Computed values

r2SCAN+rVV10 predicts that Ni$_{4}$S$_{3}$Br$_{2}$ in R$\bar{3}$m has a total magnetic moment of 0.00 μB/formula unit.
r2SCAN+U predicts that RbBaCrF$_{6}$ in Imma has a magnetic moment per formula unit of 3.00 μB.
r2SCAN predicts that Pd4CdSi2 in P42/mnm has a total magnetic moment of 0.00 μB per formula unit.
r2SCAN predicts that HfZrN$_{2}$IBr in Pm has a total spin moment of 0.00 μB/formula unit.
r2SCAN gives Ta$_{2}$MoB$_{2}$ in P4/mbm a total magnetic moment of 0.00 μB/formula unit.
r2SCAN+rVV10 predicts that Na$_{3}$Li(SO$_{4}$)$_{2}$ in P$\bar{3}$m1 has a magnetic moment per formula unit of 0.00 μB.
LDA gives MnRhCoAl in F$\bar{4}$3m (remark: other calculations of this phase find no net moment) a total spin moment per formula unit of 4.02 μB.
r2SCAN gives LuCuAl$_{4}$ in I4/mmm a magnetic moment of 0.00 μB per formula unit.
r2SCANh predicts that Ga$_{2}$Al$_{5}$P$_{5}$S$_{3}$ in Cmc2$_{1}$ has a total magnetic moment of 0.00 μB per formula unit.
r2SCAN predicts that LiCu$_{2}$P$_{2}$ in I4/mmm has a total magnetic moment per formula unit of 0.00 Bohr magnetons.
PBE predicts that Li$_{4}$MgBi$_{2}$ in I2$_{1}$2$_{1}$2$_{1}$ has a net magnetic moment of 0.00 μB/formula unit.
PBEsol gives Nd$_{2}$NiO$_{4}$ in I4/mmm (remark: other calculations of this phase find no net moment) a magnetic moment of 5.35 μB/formula unit.